Computed values

crystal & method & remark & result \\
\hline
crystal of ZnO with lithium doping of 10^15 per cm³, thermally annealed at 950 °C following 950 °C growth at anion share 1 under hydrogen at 10^0 bar & VASP (PBEsol with hybrid band edges) & hydrogen from H2 or its compound with the anion, whichever gives it the lower chemical potential & EF(300 K) 1.42 eV; log₁₀ of the charge carried by compensating defects in e per cm³ 15; decimal logarithm of the solubility in atoms per cubic centimetre 20.49; supersaturation of the dopant -1.46 eV \\
SnO2–GeO2 alloy (15% GeO2) doped with N to 10^15.4 cm⁻³ and grown at 600 °C, anion share 1 and a hydrogen partial pressure of 10^0 bar & our DFT code (r²SCAN) & hydrogen from H2 or its compound with the anion, whichever gives it the lower chemical potential & EF(300 K) 1.45 eV; supersaturation of the dopant 3.05 eV \\